First-principles data

- MgUO2Cl4 (space group C2/m), (010) surface plane: r²SCAN+rVV10 surface semilocal IP 8.41 eV, surface electron affinity χ from a semilocal functional 6.15 eV
- BaIn2SiSe2S4 (space group P31), (11-20) surface, against: water: r²SCAN+rVV10 surface semilocal IP 6.02 eV, surface electron affinity χ from a semilocal functional 3.51 eV
- AgBe6Au11O24 (space group C2/m), (201) surface plane: r²SCAN+rVV10 surface semilocal IP 8.08 eV, surface electron affinity χ from a semilocal functional 6.92 eV
- copper molybdate (CuMoO4) (space group P21/m), (001) surface plane: r²SCAN+rVV10 (remark: about 1.2 eV less on a face of like energy) surface semilocal IP 8.46 eV, surface electron affinity χ from a semilocal functional 7.23 eV
- CaGaTaO5 (space group C2/c), (001) surface plane, against: SiC: r2SCAN (remark: about 0.8 eV more on a face of like energy) surface semilocal IP 6.95 eV, surface electron affinity χ from a semilocal functional 2.70 eV